{"compound": "MnRuSi2", "space_group": "Pmma", "method": "DFT (r2SCAN)", "L* (CIELAB colour)": 72, "color coordinate a*": 1, "CIE 1976 b* coordinate": -2, "CIELAB chroma C*": 2}
{"compound": "In3ZnMg2", "space_group": "Cm", "method": "DFT (r2SCAN)", "mean atoms-in-molecules (AIM) basin volume for Mg [Å³]": 8.3, "mean atoms-in-molecules (AIM) basin volume for Zn [Å³]": 23.7, "mean atoms-in-molecules (AIM) basin volume for In [Å³]": 31.2}
{"compound": "YCu3(OH)6Cl3", "space_group": "P-3m1", "method": "hybrid DFT (HSE06)", "computed minimum vertical gap between the valence and conduction bands [eV]": 4.00}
{"compound": "Co2ZnAl", "space_group": "P4/mmm", "method": "DFT (r2SCAN)", "average QTAIM charge of Co [e]": -0.97, "average QTAIM charge of Zn [e]": 0.10, "average QTAIM charge of Al [e]": 1.85}